Computed values

BEEF-vdW run on Zr2TiGa2 [P4/mbm] (remark: other calculations of this phase find no net moment) finished: net moment = 1.74 μB per formula unit
r2SCAN run on rhombohedral Li₄IrH₃ [R-3m] finished: net moment = 0.18 μB per formula unit
PBE run on monoclinic K₃Cu₈Se₆ [C2/m] finished: net moment = 0.00 μB per formula unit
r2SCAN+rVV10 run on tetragonal AgCu₂PO₄ [P4/n] finished: net moment = 0.00 μB per formula unit
r2SCAN run on monoclinic MgAl₆O₁₀ [Cm] finished: net moment = 0.00 μB per formula unit
r2SCAN run on B2 CaPd finished: net moment = 0.00 μB per formula unit
PBEsol run on tetragonal Fe₂CoNi [P4/mmm] finished: net moment = 7.97 μB per formula unit
PBE+U run on rhombohedral Mg₁₆GdAl₁₂ [R3m] (remark: another spin order may be lower) finished: net moment = 7.28 μB per formula unit